Simulation summary

| Compound | Symmetry | Theory | Isochoric heat capacity CV at T = 50 K [J/(mol K)] | Isochoric heat capacity CV at T = 100 K [J/(mol K)] | Isochoric heat capacity CV at T = 200 K [J/(mol K)] | Isochoric heat capacity CV at T = 298 K [J/(mol K)] | Isochoric heat capacity CV at T = 600 K [J/(mol K)] | Isochoric heat capacity CV at T = 1000 K [J/(mol K)] |
|---|---|---|---|---|---|---|---|---|
| Cs2Pd3S4 | Fmmm | r2SCAN+rVV10 | 79.2 | 136.8 | 190.8 | 207.9 | 219.6 | 223.2 |
| Pd2GeO6 | C2/m | r2SCAN+rVV10 | 15.3 | 44.1 | 110.7 | 155.7 | 203.4 | 216.0 |
| YIrAl | Pnma | DFT-r2SCAN | 23.7 | 47.7 | 65.1 | 70.2 | 73.5 | 74.4 |
| ZnAu2O4 | I41/amd | DFT-r2SCAN | 34.3 | 70.0 | 110.6 | 135.1 | 162.4 | 170.1 |
| Cu2Sc2O5 | Pna21 | DFT-r2SCAN | 20.7 | 64.8 | 138.6 | 175.5 | 210.6 | 218.7 |
| brownmillerite-type Ca2MnGaO5 | Pnma | r2SCAN+U | 22.5 | 73.8 | 145.8 | 179.1 | 210.6 | 219.6 |
| rutile-type RhO2 | - | DFT-r2SCAN | 3.6 | 15.9 | 38.1 | 51.9 | 67.5 | 72.0 |
| HfW2O8 | P213 | DFT-r2SCAN | 52 | 108 | 172 | 205 | 248 | 264 |
| Tl2SiS3 | P-1 | r2SCAN+rVV10 | 64.8 | 94.2 | 122.4 | 134.4 | 145.2 | 148.2 |
| CuZn2MnS4 | I-42m | DFT-r2SCAN | 50.4 | 105.6 | 162.4 | 180.8 | 194.4 | 197.6 |
| NbCrSi | P-62m | DFT-r2SCAN | 9.0 | 31.5 | 56.1 | 65.1 | 72.3 | 73.8 |
| Ba3Bi(BO3)3 | R-3 | DFT-r2SCAN | 83 | 166 | 240 | 283 | 350 | 378 |
| MnMoO3(SeO3)·H2O | P-1 | r2SCAN+U | 40 | 94 | 163 | 203 | 253 | 274 |
| α-Li2Te2O5 | - | r2SCAN+rVV10 | 31.5 | 72.9 | 136.8 | 171.9 | 207.9 | 217.8 |
| ordered Mg0.125Zn0.875Se | F-43m | DFT-r2SCAN | 16.2 | 32.6 | 44.0 | 47.0 | 49.2 | 49.6 |
| Mg(NO3)2·2H2O | P21/c | r2SCAN+rVV10 | 38 | 98 | 165 | 208 | 279 | 318 |